Computed values

Na2AgNpO6 in C2/m
functional: r²SCAN
energy above hull: 65 meV/atom
cohesive energy: 4.49 eV/atom
density: 5.80 g/cm³
formation energy with spin-orbit coupling: -1.885 eV/atom

KTlCO$_{3}$ in #15
functional: r²SCAN
energy above hull: 10 meV/atom
cohesive energy: 4.74 eV/atom
density: 5.15 g/cm³
formation energy with spin-orbit coupling: -1.531 eV/atom

MoBr$_{2}$Cl$_{3}$ in #2
functional: r2SCAN+U+rVV10
energy above hull: 141 meV/atom
density: 3.76 g/cm³

Ag2Cu2F5 in Imma
functional: r2SCAN+U
energy above hull: 122 meV/atom
density: 6.33 g/cm³